DFT results

Formula	Space group	Method	Result
Cs2KNaTe2	Ibam	r2SCAN+rVV10	electrons per atom (filled shells, Te 5p) 5.3; band centre from the valence band top (filled shells, Te 5p) -0.47 eV
Rh6MgSc5	Immm, No. 71	r²SCAN	electrons per atom (filled shells, Sc 3d) 1.8; band centre from the Fermi level (filled shells, Sc 3d) -2.58 eV; electrons per atom (filled shells, Rh 4d) 8.5; band centre from the Fermi level (filled shells, Rh 4d) -2.67 eV
Zn6Cu5Ir	Cmmm, No. 65	r²SCAN	electrons per atom (filled shells, Ir 5d) 8.6; band centre from the Fermi level (filled shells, Ir 5d) -2.72 eV; electrons per atom (filled shells, Cu 3d) 9.8; band centre from the Fermi level (filled shells, Cu 3d) -3.41 eV; electrons per atom (filled shells, Zn 3d) 10; band centre from the Fermi level (filled shells, Zn 3d) -7.76 eV
HfCu2Bi2O4S2	I4/mmm, No. 139	r²SCAN	electrons per atom (filled shells, Hf 5d) 1.5; band centre from the valence band top (filled shells, Hf 5d) -5.71 eV; electrons per atom (filled shells, O 2p) 4.9; band centre from the valence band top (filled shells, O 2p) -4.85 eV; electrons per atom (filled shells, S 3p) 4.9; band centre from the valence band top (filled shells, S 3p) -3.85 eV
CrNiPdPt	I-4m2	r²SCAN	electrons per atom (filled shells, Cr 3d) 4.9; band centre from the Fermi level (filled shells, Cr 3d) -2.11 eV; electrons per atom (filled shells, Ni 3d) 8.8; band centre from the Fermi level (filled shells, Ni 3d) -1.78 eV; electrons per atom (filled shells, Pd 4d) 9.3; band centre from the Fermi level (filled shells, Pd 4d) -3.47 eV
LaTlCl4	Pnma, No. 62	r2SCAN+rVV10	electrons per atom (filled shells, Cl 3p) 5.4; band centre from the valence band top (filled shells, Cl 3p) -2.31 eV
BaRbF6	Pm-3, No. 200	r²SCAN	electrons per atom (filled shells, Rb 4p) 6.0; band centre from the valence band top (filled shells, Rb 4p) -6.23 eV; electrons per atom (filled shells, Ba 5p) 5.9; band centre from the valence band top (filled shells, Ba 5p) -7.69 eV; electrons per atom (filled shells, F 2p) 5.4; band centre from the valence band top (filled shells, F 2p) -1.02 eV
MoMgNaF6	P-31c, No. 163	r2SCAN+U	electrons per atom (filled shells, Mo 4d) 3.8; band centre from the valence band top (filled shells, Mo 4d) -2.29 eV; electrons per atom (filled shells, F 2p) 5.7; band centre from the valence band top (filled shells, F 2p) -4.16 eV
Li2Fr2SiO4	P-1, No. 2	r²SCAN	electrons per atom (filled shells, Si 3p) 0.9; band centre from the valence band top (filled shells, Si 3p) -3.27 eV; electrons per atom (filled shells, O 2p) 5.3; band centre from the valence band top (filled shells, O 2p) -1.77 eV
GaSbCl6	P2_1/c, No. 14	r2SCAN+rVV10	electrons per atom (filled shells, Cl 3p) 5.4; band centre from the valence band top (filled shells, Cl 3p) -1.66 eV
InTiCu2	P6_3/mmc, No. 194	r²SCAN	electrons per atom (filled shells, In 5p) 2.8; band centre from the Fermi level (filled shells, In 5p) -3.20 eV
Pd3Al	I4/mcm	r²SCAN	electrons per atom (filled shells, Pd 4d) 9.3; band centre from the Fermi level (filled shells, Pd 4d) -2.84 eV; electrons per atom (filled shells, Al 3p) 1.9; band centre from the Fermi level (filled shells, Al 3p) -3.86 eV